[DFT (r2SCAN)] Ti8Cs3O16 in Cm, No. 8 (remark: the magnetic order is undecided): maximum on-site magnetic moment = 0.37 μ_B, saturation magnetic polarisation J_s = 0.03 T
[r2SCAN+rVV10 with HSE06 band edges] tetragonal tellurium dioxide (101)/TiSi2-type RuAl2 (111) heterostructure, fit 3: valence-band offset (TeO2 minus RuAl2) = -3.04 eV, conduction-band offset (TeO2 minus RuAl2) = 0.496 eV
[GW (G0W0@r2SCAN)] Lu2O3 in Ia-3, No. 206: computed bandgap energy = 5.90 eV; vs measured: band gap = 5.5 eV
[r2SCAN+rVV10] fcc platinum (100)/orthorhombic calcium zirconate (010): minimum distance across the interface d_min = 2.05 angstrom, dipole potential step across the interface = 1.29 eV